Computed values

r²SCAN gives amorphous W52B40Hf8 (remark: a learned potential made the glass) a vibrational entropy S_vib at 300 K of 3.08 k_B per atom and a ZPVE of 57.2 meV per atom. r²SCAN+rVV10 gives Pb(SCN)2 in C2/c a vibrational entropy at 50 K of 32.9 J/(mol K), a vibrational entropy at 100 K of 79.8 J/(mol K), a vibrational entropy at 200 K of 149.1 J/(mol K), a vibrational entropy at 298 K of 198.1 J/(mol K), a vibrational entropy at 600 K of 297.5 J/(mol K) and a vibrational entropy at 1000 K of 378.7 J/(mol K). r²SCAN predicts that wesselsite (SrCuSi4O10) has a vibrational entropy at 50 K of 24 J/(mol K), a vibrational entropy at 100 K of 75 J/(mol K), a vibrational entropy at 200 K of 181 J/(mol K), a vibrational entropy at 298 K of 274 J/(mol K), a vibrational entropy at 600 K of 486 J/(mol K) and a vibrational entropy at 1000 K of 672 J/(mol K). r²SCAN+rVV10 predicts that the barium strontium gold phosphide BaSrAuP in #216 has a heat capacity Cv at 50 K of 55.2 J/(mol K), a heat capacity Cv at 100 K of 82.4 J/(mol K), a heat capacity Cv at 200 K of 94.8 J/(mol K), a heat capacity Cv at 298 K of 97.2 J/(mol K), a heat capacity Cv at 600 K of 99.2 J/(mol K) and a heat capacity Cv at 1000 K of 99.6 J/(mol K). r²SCAN gives ZnTeO4 in #13 a heat capacity Cv at 50 K of 15.6 J/(mol K), a heat capacity Cv at 100 K of 43.8 J/(mol K), a heat capacity Cv at 200 K of 86.4 J/(mol K), a heat capacity Cv at 298 K of 111.0 J/(mol K), a heat capacity Cv at 600 K of 137.4 J/(mol K) and a heat capacity Cv at 1000 K of 145.2 J/(mol K). r²SCAN predicts that Ag2SiS3 in Cmc21 has a vibrational entropy at 50 K of 46.8 J/(mol K), a vibrational entropy at 100 K of 93.0 J/(mol K), a vibrational entropy at 200 K of 163.8 J/(mol K), a vibrational entropy at 298 K of 214.2 J/(mol K), a vibrational entropy at 600 K of 312.0 J/(mol K) and a vibrational entropy at 1000 K of 387.0 J/(mol K). r²SCAN gives La2Pd4Au2Ge in I4/mmm a convex hull distance ΔE_hull of 108 meV per atom, a cohesive energy of 4.61 eV per atom, a density of states at the Fermi energy of 0.39 per eV per atom, a bare linear specific-heat coefficient γb of 8.28 mJ/(mol K²), a calculated density of 10.62 g cm⁻³ and a formation enthalpy with spin-orbit coupling of -0.725 eV per atom. r²SCAN+U gives the manganese gallium oxide MnGa2O4 in #82 a vibrational entropy at 50 K of 11.2 J/(mol K), a vibrational entropy at 100 K of 38.5 J/(mol K), a vibrational entropy at 200 K of 93.8 J/(mol K), a vibrational entropy at 298 K of 141.4 J/(mol K), a vibrational entropy at 600 K of 245.0 J/(mol K) and a vibrational entropy at 1000 K of 329.7 J/(mol K).